DFT results

## Ca2U2O7 (space group P-1, #2)
r2SCAN+U shifted to the HSE06 gap results
onset of direct absorption at 1 per μm: 3.43 eV
theoretical onset above band gap: 0.61 eV
onset of direct absorption at 10 per μm: 5.33 eV
direct absorption at 589 nm: 0.00 per μm
efficiency of an ideal solar cell 0.5 μm thick by direct absorption: 1.9 %

## K2CeCu2S4 (space group C2/m, #12)
r2SCAN results
field gradient Vzz (K): -0.94 ×10²¹ V/m²
field gradient's asymmetry (K): 0.27
quadrupole coupling size (K): 1.37 MHz
highest NQR line (K): 0.694 MHz
field gradient Vzz (Cu): -1.11 ×10²¹ V/m²
field gradient's asymmetry (Cu): 0.89